First-principles data

Formula  Space group  Method  Result
monoclinic Sr₂AgCuO₄  C2/m, no. 12  r2SCAN+U  volume of the unit cell (32 atoms) 483.2 Å³; volume per atom 15.10 Å³
rhombohedral InAl₄P₅  R3m, no. 160  HSEsol  volume of the unit cell (hexagonal axes) 634.5 Å³; number of formula units Z 3
rhombohedral CdSnPBi  R3m, no. 160  GGA-PBE  volume of the unit cell (hexagonal axes, 12 atoms) 387.4 Å³
monoclinic TeBrCl  P2₁/c, no. 14  r2SCAN+rVV10  volume of the unit cell 364.7 Å³; number of formula units Z 4
Yb5Re2O12  C2/m  r²SCAN  volume of the unit cell (Z = 2) 484.1 Å³; volume per atom 12.74 Å³
monoclinic CaSbS₂Br  C2/m, no. 12  r2SCAN+D3(BJ)  volume of the unit cell (20 atoms) 530.7 Å³
CsSbTeO6  Imma  r2SCAN+rVV10  volume of the unit cell 531.0 Å³; number of formula units Z 4; volume per atom 14.75 Å³
Ba2SrCaP2O  Immm  r²SCAN  volume of the unit cell (14 atoms) 381.1 Å³; volume per atom 27.22 Å³